Crystal, Symmetry, Functional, Fully spin-polarised energy range at the top of the valence band [eV], Energy of the other spin channel's band edge above the conduction band minimum [eV]
triclinic C20H20MnN2O8, P-1, r2SCAN+rVV10, 1.05, 0.05
ZnCrPuO6, P-31c, r2SCAN+U, 0.89, 0.39
trigonal cesium lithium uranium bromide (CsLiUBr6), P-31c, r2SCAN+U, 0.83, 1.01
monoclinic Rb2CuV2O4(PO4)2, P21/c, r2SCAN+U, 0.03, 0.85
orthorhombic cesium silver uranium selenide (CsAgUSe3), Cmcm, r2SCAN+rVV10, 0.90, 0.93
Ce2AuP2O, P-1, r2SCAN, 0.12, 0.06
orthorhombic ZnFe(O2)F5, Imma, r2SCAN+U, 0.12, 0.33
orthorhombic cesium silver plutonium sulfide (CsAgPu2S4), Cmcm, r2SCAN+rVV10, 1.26, 0.96
hexagonal EuZrSi3O9, P-6c2, r2SCAN, 4.30, 0.18
tetragonal rubidium thallium neptunium fluoride (RbTl2NpF8), I-4m2, r2SCAN+U, 0.29, 1.39
rhombohedral potassium calcium plutonium oxide (KCa2PuO6), R3, r2SCAN+U, 0.04, 0.23
triclinic Mn3Fe2V(PO4)6, P1, r2SCAN+U, 0.28, 1.29
monoclinic Pb3Cu3(PO4)4, C2/c, r2SCAN+U, 0.08, 0.01
monoclinic potassium ytterbium double tungstate, -, r2SCAN, 0.25, 2.84
monoclinic silver nickel fluoride (Ag5Ni2F12), C2/m, r2SCAN+U, 0.01, 0.04
monoclinic lithium chromium tungsten oxide (Li2Cr3WO8), Cc, r2SCAN+U, 0.88, 0.43
monoclinic potassium titanium vanadium bromide (KTiVBr6), C2/c, r2SCAN+U+rVV10, 1.64, 0.73
Sr2InMoO6, P21/c, r2SCAN+U, 1.79, 0.58
orthorhombic Gd2MnSbO7, Imma, r2SCAN+U, 1.74, 1.97
monoclinic yttrium cobalt platinum oxide (Y2CoPtO6), P21/c, r2SCAN+U, 0.14, 0.03
Ba3U2O7, C2, r2SCAN+U, 3.09, 0.02
rhombohedral barium magnesium rhodium oxide (Ba3MgRhO6), R-3c, r2SCAN, 0.23, 2.40
LiSr3MoO6, C2/c, r2SCAN+U, 1.60, 0.50
Li2CrTiO4, Pnma, r2SCAN+U, 1.57, 0.55
monoclinic CrO(AsO4), P21/c, r2SCAN+U+rVV10, 0.55, 0.78
triclinic cesium lanthanum osmium bromide (Cs4La6OsBr13), P-1, r2SCAN+rVV10, 0.16, 0.36
monoclinic sodium lead neptunium bromide (NaPb2NpBr8), P2/m, r2SCAN+U, 0.82, 0.15